zirconium vanadium sulfide ZrV2S5 [P-1] by r2SCAN+rVV10 (remark: the magnetic order is undecided) → net magnetic moment 4.0 μB per formula unit
intermetallic VCr2Rh9 [P-3m1] by PBEsol (remark: another spin order may be lower) → total moment μ_tot 2.51 μB per formula unit
lithium aluminum hydride Li4Al3H13 [P-43m] by r2SCAN → total spin moment per formula unit 0.00 μB
intermetallic Mn2Co2Ni3 [Cmmm] by HSE06 (remark: not the ground state) → total magnetic moment 13.59 μB/formula unit
FePd3H [Pm-3m] by r2SCAN → total magnetic moment 0.00 μB per formula unit
strontium gold nitride Sr8Au2N [C2/m] by r2SCAN+rVV10 → total moment μ_tot 0.84 μB per formula unit
ScTi2O5 [Cc] by r2SCAN+U → total moment μ_tot 1.00 μB per formula unit
nickel cobalt germanide NiCo6Ge [P-6m2] by r2SCAN (remark: another spin order may be lower) → total magnetic moment 10.98 μB/formula unit
Ra2TiSnO6 [Fm-3m] by HSE06 → total spin moment 0.00 μB/formula unit
Ta14W13MoO76Te [R3] by r2SCAN+rVV10 → magnetic moment per formula unit 0.00 μB
PbHfO3 [Pnma] by r2SCAN → total magnetic moment 0.00 μB/formula unit
intermetallic Ni7Li3Cu2 [Pmm2] by WC (remark: another spin order may be lower) → total magnetization per formula unit 2.47 μB